DFT results

FePd in Pm3̄m; PBEsol (remark: not the ground state); cell volume (Z = 1) 27.19 Å³
ZrSn₃S₈ in R3̄m; PBEsol; cell volume (hexagonal axes) 832.5 Å³; number of formula units Z 3
Na2SnF6 in P-31m; PBEsol; cell volume 124.2 Å³; number of atoms in the cell 9; volume per atom 13.81 Å³
Ba₃CaTc₂O₉ in P3̄m1; r2SCAN; cell volume 210.6 Å³; number of atoms in the cell 15
La₂SbSe in R3̄m; PET-OMAD-S (machine-learned potential); cell volume (hexagonal axes, Z = 3) 367.8 Å³
Cr2F5 in C2/c; LDA; cell volume 328.6 Å³; number of formula units Z 4
AgPbAlAs2 in Pmmm; PBE+D3(BJ); cell volume (Z = 1) 135.3 Å³; volume per atom 27.06 Å³
InGa5TlSb7 in R3m; PET-OMat-S+D3(BJ) (machine-learned potential); cell volume (hexagonal axes) 1294 Å³; number of atoms in the cell 42; volume per atom 30.82 Å³
ScVN₂ in R3̄m; PBEsol; cell volume (hexagonal axes) 114.6 Å³; number of formula units Z 3; volume per atom 9.552 Å³
CaMgPtGe₂ in I4̄m2; PBEsol; cell volume (Z = 2) 189.9 Å³; volume per atom 18.99 Å³
GdAl2 in Fd-3m; r2SCAN; cell volume (Z = 8) 489.8 Å³; volume per atom 20.41 Å³
HgCd₃O₄ in Pmmm; optB88-vdW; cell volume 110.8 Å³; number of formula units Z 1; volume per atom 13.85 Å³